Simulation summary

According to r2SCAN, BaCaFeN2 (barium calcium iron nitride) in C2/m has a phonon free energy at 50 K of 50 meV/atom, a phonon free energy at 100 K of 47 meV/atom, a phonon free energy at 200 K of 33 meV/atom, a phonon free energy at 298 K of 11 meV/atom, a phonon free energy at 600 K of -98 meV/atom and a phonon free energy at 1000 K of -300 meV/atom.
At the r2SCAN level, Mg15Si (magnesium silicide) in P-6m2 shows a phonon free energy at 50 K of 33 meV/atom, a phonon free energy at 100 K of 30 meV/atom, a phonon free energy at 200 K of 14 meV/atom, a phonon free energy at 298 K of -13 meV/atom, a phonon free energy at 600 K of -138 meV/atom and a phonon free energy at 1000 K of -364 meV/atom.
According to r2SCAN+rVV10, Cs3Na2SnP3 in Cmce has a phonon free energy at 50 K of 24 meV/atom, a phonon free energy at 100 K of 18 meV/atom, a phonon free energy at 200 K of -8 meV/atom, a phonon free energy at 298 K of -45 meV/atom, a phonon free energy at 600 K of -202 meV/atom and a phonon free energy at 1000 K of -470 meV/atom.
According to r2SCAN+rVV10, GeAsTe3 in P2_1/m has a phonon free energy at 50 K of 17 meV/atom, a phonon free energy at 100 K of 10 meV/atom, a phonon free energy at 200 K of -20 meV/atom, a phonon free energy at 298 K of -62 meV/atom, a phonon free energy at 600 K of -234 meV/atom and a phonon free energy at 1000 K of -523 meV/atom.
At the r2SCAN+rVV10 level, rubidium chloride in Pm-3m shows a phonon free energy at 50 K of 17 meV/atom, a phonon free energy at 100 K of 10 meV/atom, a phonon free energy at 200 K of -19 meV/atom, a phonon free energy at 298 K of -60 meV/atom, a phonon free energy at 600 K of -231 meV/atom and a phonon free energy at 1000 K of -518 meV/atom.
At the r2SCAN level, GaAl3N4 in Pmn21 shows a phonon free energy at 50 K of 94 meV/atom, a phonon free energy at 100 K of 93 meV/atom, a phonon free energy at 200 K of 89 meV/atom, a phonon free energy at 298 K of 80 meV/atom, a phonon free energy at 600 K of 23 meV/atom and a phonon free energy at 1000 K of -106 meV/atom.
According to r2SCAN, β-silver gallium oxide has a phonon free energy at 50 K of 55 meV/atom, a phonon free energy at 100 K of 51 meV/atom, a phonon free energy at 200 K of 35 meV/atom, a phonon free energy at 298 K of 10 meV/atom, a phonon free energy at 600 K of -104 meV/atom and a phonon free energy at 1000 K of -310 meV/atom.
According to r2SCAN, MgCuP (magnesium copper phosphide) in Pnma has a phonon free energy at 50 K of 38 meV/atom, a phonon free energy at 100 K of 35 meV/atom, a phonon free energy at 200 K of 20 meV/atom, a phonon free energy at 298 K of -6 meV/atom, a phonon free energy at 600 K of -125 meV/atom and a phonon free energy at 1000 K of -343 meV/atom.
At the r2SCAN level, SrDy2O4 in Pnma shows a phonon free energy at 50 K of 51 meV/atom, a phonon free energy at 100 K of 49 meV/atom, a phonon free energy at 200 K of 37 meV/atom, a phonon free energy at 298 K of 16 meV/atom, a phonon free energy at 600 K of -88 meV/atom and a phonon free energy at 1000 K of -282 meV/atom.
According to r2SCAN+U, Zn3CoFe8O16 (zinc cobalt iron oxide) in P-4m2 has a phonon free energy at 50 K of 65 meV/atom, a phonon free energy at 100 K of 64 meV/atom, a phonon free energy at 200 K of 57 meV/atom, a phonon free energy at 298 K of 42 meV/atom, a phonon free energy at 600 K of -41 meV/atom and a phonon free energy at 1000 K of -205 meV/atom.
At the r2SCAN level, wurtzite magnesium oxide in P6_3mc shows a phonon free energy at 50 K of 76 meV/atom, a phonon free energy at 100 K of 75 meV/atom, a phonon free energy at 200 K of 70 meV/atom, a phonon free energy at 298 K of 58 meV/atom, a phonon free energy at 600 K of -12 meV/atom and a phonon free energy at 1000 K of -160 meV/atom.
According to r2SCAN, Ba2MgGa2P4 (barium magnesium gallium phosphide) in C2/m has a phonon free energy at 50 K of 32 meV/atom, a phonon free energy at 100 K of 28 meV/atom, a phonon free energy at 200 K of 9 meV/atom, a phonon free energy at 298 K of -21 meV/atom, a phonon free energy at 600 K of -156 meV/atom and a phonon free energy at 1000 K of -394 meV/atom.
At the r2SCAN+rVV10 level, Pb2As3O6Cl in Pnma shows a phonon free energy at 50 K of 53 meV/atom, a phonon free energy at 100 K of 49 meV/atom, a phonon free energy at 200 K of 32 meV/atom, a phonon free energy at 298 K of 7 meV/atom, a phonon free energy at 600 K of -108 meV/atom and a phonon free energy at 1000 K of -318 meV/atom.
At the r2SCAN level, Ca2CO3F2 in Pbcn shows a phonon free energy at 50 K of 81 meV/atom, a phonon free energy at 100 K of 79 meV/atom, a phonon free energy at 200 K of 69 meV/atom, a phonon free energy at 298 K of 52 meV/atom, a phonon free energy at 600 K of -36 meV/atom and a phonon free energy at 1000 K of -204 meV/atom.
At the r2SCAN level, BiGa2RuO8 (bismuth gallium ruthenium oxide) in Cmmm shows a phonon free energy at 50 K of 69 meV/atom, a phonon free energy at 100 K of 68 meV/atom, a phonon free energy at 200 K of 60 meV/atom, a phonon free energy at 298 K of 45 meV/atom, a phonon free energy at 600 K of -36 meV/atom and a phonon free energy at 1000 K of -199 meV/atom.
At the r2SCAN+U level, Co4BaSb2O12 in I4/m shows a phonon free energy at 50 K of 79 meV/atom, a phonon free energy at 100 K of 78 meV/atom, a phonon free energy at 200 K of 72 meV/atom, a phonon free energy at 298 K of 59 meV/atom, a phonon free energy at 600 K of -13 meV/atom and a phonon free energy at 1000 K of -163 meV/atom.
At the r2SCAN level, Nb5Ge3B in P6_3/mcm shows a phonon free energy at 50 K of 42 meV/atom, a phonon free energy at 100 K of 40 meV/atom, a phonon free energy at 200 K of 27 meV/atom, a phonon free energy at 298 K of 3 meV/atom, a phonon free energy at 600 K of -109 meV/atom and a phonon free energy at 1000 K of -317 meV/atom.
According to r2SCAN+rVV10, Pd2Te3 in P-3m1 has a phonon free energy at 50 K of 20 meV/atom, a phonon free energy at 100 K of 13 meV/atom, a phonon free energy at 200 K of -14 meV/atom, a phonon free energy at 298 K of -53 meV/atom, a phonon free energy at 600 K of -217 meV/atom and a phonon free energy at 1000 K of -495 meV/atom.
According to r2SCAN, Pd3S (palladium sulfide) in Cmcm has a phonon free energy at 50 K of 30 meV/atom, a phonon free energy at 100 K of 26 meV/atom, a phonon free energy at 200 K of 5 meV/atom, a phonon free energy at 298 K of -27 meV/atom, a phonon free energy at 600 K of -167 meV/atom and a phonon free energy at 1000 K of -411 meV/atom.
According to r2SCAN, MAB phase manganese aluminum boride has a phonon free energy at 50 K of 74 meV/atom, a phonon free energy at 100 K of 73 meV/atom, a phonon free energy at 200 K of 67 meV/atom, a phonon free energy at 298 K of 54 meV/atom, a phonon free energy at 600 K of -21 meV/atom and a phonon free energy at 1000 K of -174 meV/atom.
According to r2SCAN+rVV10, Ga2Ag2TeSe3 in C2 has a phonon free energy at 50 K of 23 meV/atom, a phonon free energy at 100 K of 16 meV/atom, a phonon free energy at 200 K of -11 meV/atom, a phonon free energy at 298 K of -49 meV/atom, a phonon free energy at 600 K of -210 meV/atom and a phonon free energy at 1000 K of -483 meV/atom.
At the r2SCAN level, Y2ZnTiO6 in R3 shows a phonon free energy at 50 K of 62 meV/atom, a phonon free energy at 100 K of 61 meV/atom, a phonon free energy at 200 K of 52 meV/atom, a phonon free energy at 298 K of 35 meV/atom, a phonon free energy at 600 K of -54 meV/atom and a phonon free energy at 1000 K of -227 meV/atom.
At the r2SCAN level, Sc3Ga5O12 (scandium gallium oxide) in Ia-3d shows a phonon free energy at 50 K of 70 meV/atom, a phonon free energy at 100 K of 69 meV/atom, a phonon free energy at 200 K of 61 meV/atom, a phonon free energy at 298 K of 46 meV/atom, a phonon free energy at 600 K of -35 meV/atom and a phonon free energy at 1000 K of -197 meV/atom.
According to r2SCAN, Ni2MnGa intermetallic in I4/mmm has a phonon free energy at 50 K of 35 meV/atom, a phonon free energy at 100 K of 33 meV/atom, a phonon free energy at 200 K of 18 meV/atom, a phonon free energy at 298 K of -7 meV/atom, a phonon free energy at 600 K of -128 meV/atom and a phonon free energy at 1000 K of -346 meV/atom.